* trigonal InGa₂AlSe₄ [P3m1, no. 156]: PBE+D3(BJ) cell volume V (16 atoms) 410.8 Å³
* InBBi2 [R3m]: PET-MAD-S 1.6 (machine-learned potential) cell volume V (hexagonal axes, 12 atoms) 331.3 Å³
* monoclinic KSnS₂ [C2/m, no. 12]: DFT-r2SCAN cell volume V (Z = 6) 615.6 Å³, volume per atom 25.65 Å³
* orthorhombic Rb₂LiP [Cmcm, no. 63]: HSEsol cell volume V (16 atoms) 491.2 Å³